Calculations on YCr6S8 (space group R-3) with DFT (r2SCAN) yield a magnetic moment per formula unit of 0.00 μB.

Calculations on NaLi4VO4 (space group Pmmn) with DFT (r2SCAN) (remark: another spin order may be lower) yield a magnetic moment per formula unit of 2.0 μB.

With DFT (r2SCAN), we obtain for LiAsTeO6 (space group P-31c) a magnetic moment per formula unit of 0.00 μB.

Calculations on Sc3Zr5N8 (space group R-3m) with DFT (r2SCAN) yield a magnetic moment per formula unit of 0.00 μB.

Calculations on Mg2InSbO6 (space group R3) with DFT (r2SCAN) yield a magnetic moment per formula unit of 0.00 μB.

With TPSS, we obtain for Cr2PdNi3P3 (space group Amm2) (remark: another spin order may be lower) a magnetic moment per formula unit of 4.61 μB.

With DFT (r2SCAN), we obtain for Pt5InSi (space group P4/mmm) a magnetic moment per formula unit of 0.00 μB.

Calculations on ZnZrTa2O8 (space group P-1) with DFT (r2SCAN) yield a magnetic moment per formula unit of 0.00 μB.

With HSEsol, we obtain for AgAuS (space group Cmcm) a magnetic moment per formula unit of 0.00 μB.

Calculations on Fe4Hf3O12 (space group R3m) with r2SCAN+U yield a magnetic moment per formula unit of 0.00 μB.

Calculations on Cs2Hg3Te4 (space group Ibam) with r2SCAN+rVV10 yield a magnetic moment per formula unit of 0.00 μB.

With BEEF-vdW, we obtain for FePtNi2 (space group I4/mmm) a magnetic moment per formula unit of 4.53 μB.

Calculations on CsBrO3 (space group R3m) with DFT (PBE) yield a magnetic moment per formula unit of 0.00 μB.

Calculations on TiTa8AlC6 (space group P-6m2) with RPBE (remark: another spin order may be lower) yield a magnetic moment per formula unit of 0.67 μB.

With DFT (r2SCAN), we obtain for double perovskite Ca2FeOsO6 (space group P21/c) a magnetic moment per formula unit of 2.0 μB.

With DFT (r2SCAN), we obtain for Hf5BN3 (space group R-3m) (remark: the magnetic order is undecided) a magnetic moment per formula unit of 0.21 μB.

Calculations on BaHfSe3 (space group Pnma) with r2SCAN+D3 yield a magnetic moment per formula unit of 0.00 μB.

With DFT (r2SCAN), we obtain for Zr2Ru3Sb2 (space group R3m) a magnetic moment per formula unit of 0.00 μB.

With DFT (PBEsol), we obtain for Hf2Co3Fe (space group R-3m) a magnetic moment per formula unit of 3.04 μB.

With DFT (PBE), we obtain for Pb2Cu2F15 (space group P-1) a magnetic moment per formula unit of 0.00 μB.

With r2SCAN+U, we obtain for Ra2V3O9 (space group Cc) a magnetic moment per formula unit of 0.00 μB.

Calculations on NaSr3TaAs4 (space group C2) with DFT (PBE) yield a magnetic moment per formula unit of 0.00 μB.

Calculations on Mg4Ta6O19 (space group I23) with r2SCAN+rVV10 yield a magnetic moment per formula unit of 0.00 μB.

Calculations on BaRhO3 (space group Pnma) with DFT (PBEsol) yield a magnetic moment per formula unit of 0.00 μB.